Calculated properties

At the r2SCAN meta-GGA level, a single tantalum impurity atom in Rh₄Si₅ [P2₁/m] (remark: it replaces Rh; with a chemical potential of -1.63 eV for the replaced atom) shows a heat of solution from its element of 0.12 eV.
According to r2SCAN meta-GGA, a single copper impurity atom in Sr₃Ir₄Ga₄ [I4̄3m] (remark: it replaces Ir; with a chemical potential of -0.78 eV for the replaced atom) has a heat of solution from its element of -0.18 eV.
According to r2SCAN meta-GGA, a single niobium impurity atom in B82-Zr₂Al [P6₃/mmc] (remark: it replaces Zr; with a chemical potential of -0.03 eV for the replaced atom) has a heat of solution from its element of 0.26 eV.
According to r2SCAN meta-GGA, a single calcium impurity atom in Er₂Ni₂Al [Immm] (remark: it replaces Er; with a chemical potential of -0.44 eV for the replaced atom) has a heat of solution from its element of 0.43 eV.
According to r2SCAN meta-GGA, a single platinum impurity atom in tetragonal Mo₅Si₃ [I4/mcm] (remark: it replaces Si; with a chemical potential of -0.75 eV for the replaced atom) has a heat of solution from its element of 0.01 eV.
At the r2SCAN meta-GGA level, a single tellurium impurity atom in ScTi₂N₃ [Immm] (remark: it replaces Ti; with a chemical potential of -2.86 eV for the replaced atom) shows a heat of solution from its element of 6.34 eV.
At the r2SCAN meta-GGA level, a single silicon impurity atom in Mn₃Pd₅ [Cmmm] (remark: it replaces Mn; with a chemical potential of -0.88 eV for the replaced atom) shows a heat of solution from its element of -1.53 eV.
According to r²SCAN+rVV10, a single germanium impurity atom in Cu₂HgSnTe₄ [I4̄2m] (remark: it replaces Sn; with a chemical potential of -0.5 eV for the replaced atom) has a heat of solution from its element of -0.11 eV.
According to r2SCAN meta-GGA, a single copper impurity atom in C15 TiCo₂ [Fd3̄m] (remark: it replaces Ti; with a chemical potential of -0.82 eV for the replaced atom) has a heat of solution from its element of -0.10 eV.
At the r2SCAN meta-GGA level, a single lanthanum impurity atom in Ti₅Ge₃ [P6₃/mcm] (remark: it replaces Ti; with a chemical potential of -0.82 eV for the replaced atom) shows a heat of solution from its element of 1.08 eV.
According to r2SCAN meta-GGA, a single gallium impurity atom in Ru₂Si [Pnma] (remark: it replaces Si; with a chemical potential of -1.32 eV for the replaced atom) has a heat of solution from its element of -0.16 eV.
At the r2SCAN meta-GGA level, a single copper impurity atom in TbRhZn [Pnma] (remark: it replaces Rh; with a chemical potential of -1.45 eV for the replaced atom) shows a heat of solution from its element of -0.19 eV.
According to r²SCAN+rVV10, a single strontium impurity atom in TaIrTe₄ [Pmn2₁] (remark: it replaces Te; with a chemical potential of -0.25 eV for the replaced atom) has a heat of solution from its element of -1.69 eV.
At the r2SCAN meta-GGA level, a single titanium impurity atom in Ba₂Ir₃O₉ [I23] (remark: it replaces Ir; with a chemical potential of -0.7 eV for the replaced atom) shows a heat of solution from its element of -7.52 eV.
At the r2SCAN meta-GGA level, dilute strontium substituting for titanium (Sr_Ti) in B1 TiC (remark: with a chemical potential of -1.96 eV for the replaced atom) shows a heat of solution from its element of 6.69 eV.
At the r2SCAN meta-GGA level, a single rhodium impurity atom in SrCuSn₂ [Cmcm] (remark: it replaces Cu; with a chemical potential of -0.06 eV for the replaced atom) shows a heat of solution from its element of -0.90 eV.
At the r2SCAN meta-GGA level, a single germanium impurity atom in ZrIn₃ [I4/mmm] (remark: it replaces In; with a chemical potential of -0.13 eV for the replaced atom) shows a heat of solution from its element of -0.36 eV.